Calculated properties

When orthorhombic dinickel silicide (100) on top of monoclinic bismuth disulfide (101̄) is calculated with r²SCAN+rVV10 with HSE06 band edges (remark: this method failed a lab check: a barrier's change between two metals on one substrate), the p-SBH is 0.87 eV.

When crystalline Al3V on amorphous ZrO2 with 4.5 O/nm² between them is calculated with r²SCAN with HSE06 band edges (remark: a learned potential made the glass; doubtful), the p-SBH is 4.16 eV.

We ran r²SCAN with hybrid band edges on an amorphous Lu₀.₆P₀.₄O₁.₁₆N₀.₅ gate dielectric on 4H-SiC (remark: a learned potential made the glass) and found that its valence band discontinuity ΔE_v (positive if higher in 4H-SiC) is 1.05 eV.

When cubic neodymium hexaboride (111) on top of tetragonal thallium indium diselenide (110) is calculated with r²SCAN+rVV10 with HSE06 band edges (remark: this method failed a lab check: a barrier's change between two metals on one substrate; 4f levels left out), the p-SBH is 0.74 eV.